1. monolayer WSi2N4 stacked on monolayer MoTeSe: HSE06 with r2SCAN's spin-orbit shift computed lower sheet's gap 1.592 eV, computed upper sheet's gap 2.730 eV
2. NbMoTe4 [Pm, no. 6]: r2SCAN+rVV10 field gradient Vzz (Nb) -7.14 ×10²¹ V/m², field gradient's asymmetry (Nb) 0.26, quadrupole coupling size (Nb) 55.2 MHz, highest NQR line (Nb) 9.16 MHz, field gradient Vzz (Mo) -6.62 ×10²¹ V/m², field gradient's asymmetry (Mo) 0.13
3. KPb2Br5 [I4/mcm, no. 140]: r2SCAN+rVV10 and r2SCAN strongest infrared line 41 cm-1, strongest infrared line's intensity 409 km/mol, total infrared intensity 1039 km/mol, highest polar longitudinal frequency 155 cm-1
4. Ca4InGe4 [C2/c]: r²SCAN (remark: metallic, and in good metals electrons carry most of the heat) bulk over shear modulus 1.36, longitudinal sound speed 4.86 km/s, transverse sound speed 2.96 km/s, mean sound speed 3.27 km/s, Debye temperature 335 K, minimum lattice thermal conductivity 0.71 W/(m K)
5. PbGeSeTe [R3m, no. 160]: GGA-PBEsol (remark: without LO-TO splitting) top optical phonon 154 cm-1
6. Sc8P2As2Bi3Sb [C2/m, no. 12]: GGA-PBEsol volume 22.2 Å³/atom
7. Ca3Zn2Sn [Cmmm, no. 65]: r²SCAN states at Fermi level with spin-orbit coupling 0.54 per eV per atom
8. monoclinic SiAs [C2/m], C on As's site, site 4i at 0.33 0 0.33: r2SCAN+rVV10 with HSE06 band edges zero phonon line (electron capture at charge 0) 1.14 eV, relaxation energy (electron capture at charge 0) 0.12 eV, mean phonon energy (electron capture at charge 0) 48 meV, lower bound on the Huang Rhys factor (electron capture at charge 0) 2.5, classical barrier to nonradiative capture (electron capture at charge 0) 2.18 eV, emission peak if radiative (electron capture at charge 0) 1.02 eV
9. TaFe2Ni9 [P4/mmm], neutral Fe vacancy, 48-atom cell, from the pure elements: MACE-MPA-0 (machine-learned potential) defect formation energy 1.49 eV
10. largely disordered Be3W electrode on amorphous ZrO2: r²SCAN (remark: a learned potential made the glass; this method failed its lab check) effective work function 3.901 eV
11. Hf2ZrRu3 [P4/mmm]: r²SCAN mean interband ε2 from 800 to 2500 nm 28
12. BaPbZn2O2S2 [P3m1, no. 156]: B3LYP computed smallest direct gap 3.749 eV
13. Ta2Ag3Pd [Pm, no. 6]: GGA-PBEsol volume 16.3 Å³/atom
14. 3R-MoSe2, Re substitutional on Mo: r2SCAN+rVV10 with HSE06 band edges unpaired electrons (charge +1) 0.00, unpaired electrons (charge 0) 1
15. γ-SrRh2As2, +2.4% uniaxial strain along [001]: r²SCAN lowest optical phonon at the zone centre (negative if imaginary) 90.00 cm⁻¹
16. CrCoAs [P-62m, no. 189]: r2SCAN+SOC spin magnetisation 1.25 T